[r²SCAN+U] Mg7Ni16O32Sn (I-42m) (remark: the magnetic order is undecided): total magnetic moment per formula unit = 18.00 μB